DFT results

formula & symmetry & method & result \\
\hline
Ag$_{2}$ScSbSe$_{4}$ & Cmme & PBEsol & unit cell volume 703.6 Å³; number of atoms in the cell 32; volume per atom 21.99 Å³ \\
Ca$_{2}$Cd$_{3}$Cu$_{2}$ & C2/m & r2SCAN & unit cell volume (Z = 2) 304.4 Å³; volume per atom 21.74 Å³ \\
Bi$_{2}$P$_{2}$Te$_{3}$ & C2/m & SevenNet-l3i5 (machine-learned potential) & unit cell volume 402.1 Å³; number of atoms in the cell 14 \\
ordered In$_{0.5}$Ga$_{0.5}$P & C2/m & HSE06 & unit cell volume (8 atoms) 149.5 Å³ \\
SrRuRhSi$_{2}$ & I$\bar{4}$m2 & PBEsol & unit cell volume (Z = 2) 176.0 Å³ \\
Ba$_{2}$ZnWO$_{6}$ & R$\bar{3}$m & PBEsol & unit cell volume (hexagonal axes, 60 atoms) 823.3 Å³ \\
CaSnSe$_{2}$ & I4$_{1}$/amd & r2SCAN+rVV10 & unit cell volume (Z = 4) 424.8 Å³ \\
RuPdSi$_{4}$ & P4/mmm & AM05 & unit cell volume (Z = 1) 91.12 Å³ \\
CsRb$_{2}$CdCl$_{5}$ & I4/mcm & r2SCAN+rVV10 & unit cell volume 1139 Å³; number of atoms in the cell 36 \\
Co$_{2}$ZrGe$_{2}$ & I4/mmm & PBEsol & unit cell volume 141.7 Å³; number of atoms in the cell 10; volume per atom 14.17 Å³ \\
GaGeInSe3 & Fmm2, #42 & BEEF-vdW & unit cell volume (24 atoms) 598.7 Å³ \\
rutile WO2 & P42/mnm & PBEsol & unit cell volume (6 atoms) 66.04 Å³; volume per atom 11.01 Å³ \\
BeCd3Te4 & Cm & PBEsol & unit cell volume (Z = 2) 494.1 Å³ \\
Rh$_{4}$Cu$_{2}$B$_{3}$ & Amm2 & r2SCAN & unit cell volume 197.3 Å³; number of atoms in the cell 18 \\
Bi2WO6 & Aea2 & PET-OMAD-S (machine-learned potential) & unit cell volume 495.5 Å³; number of formula units Z 4 \\
AcIr$_{4}$B$_{4}$ & P$\bar{1}$ & r2SCAN & unit cell volume 125.0 Å³; number of formula units Z 1 \\
Na2SrUS4 & I-4m2 & r2SCAN & unit cell volume (Z = 2) 393.0 Å³; volume per atom 24.56 Å³ \\
InGa$_{3}$As$_{4}$ & I$\bar{4}$2m & HSE06 & unit cell volume 387.7 Å³; number of formula units Z 2 \\
Cd$_{5}$S$_{4}$Te & I$\bar{4}$m2 & PET-OMat-S (machine-learned potential) & unit cell volume 560.1 Å³; number of formula units Z 2; volume per atom 28.01 Å³ \\
NbCo$_{5}$PtAl & Amm2 & PBEsol & unit cell volume (16 atoms) 192.2 Å³ \\
FeSn2 & Fmmm & SevenNet-0 (machine-learned potential) & unit cell volume (24 atoms) 446.8 Å³; volume per atom 18.62 Å³ \\
CuO & P4$_{2}$/mmc & MS-B86bl & unit cell volume (Z = 2) 44.37 Å³ \\
Zr4Hf3TiGe4 & I-42m & PET-MAD-S 1.6 (machine-learned potential) & unit cell volume 472.6 Å³; number of formula units Z 2 \\
LaRuGe$_{3}$ & I4mm & r2SCAN & unit cell volume 199.5 Å³; number of atoms in the cell 10 \\
BaZrTi$_{2}$O$_{7}$ & C2 & SevenNet-0 (machine-learned potential) & unit cell volume 350.0 Å³; number of formula units Z 2; volume per atom 15.91 Å³ \\
Sc4TiAs5 & I4/m & PBEsol & unit cell volume 381.7 Å³; number of formula units Z 2 \\
Zn3Sn2SiO9 & C2 & PBEsol & unit cell volume 463.1 Å³; number of formula units Z 2 \\
WSSe & R3m & PBE+D3(BJ) & unit cell volume (hexagonal axes, Z = 3) 166.3 Å³ \\
CrReNi$_{8}$ & P4/m & MACE-MPA-0 (machine-learned potential) & unit cell volume (10 atoms) 114.1 Å³; volume per atom 11.41 Å³ \\
RhCo$_{6}$Pt & P$\bar{6}$m2 & PET-OMat-S (machine-learned potential) & unit cell volume (8 atoms) 95.48 Å³ \\
Hf3TaIn8 & I4/mmm & r2SCAN+SOC & unit cell volume (Z = 2) 546.6 Å³; volume per atom 22.78 Å³ \\
Ba$_{4}$Ru$_{2}$SO$_{7}$ & C2/m & PBEsol & unit cell volume 446.0 Å³; number of formula units Z 2 \\